First-principles data

Crystal & Symmetry & Method & Remark & ω_max(Γ) [cm⁻¹] \\
\hline
VSb3P6O24 & P1 & r2SCAN+U & without LO-TO splitting & 1304 \\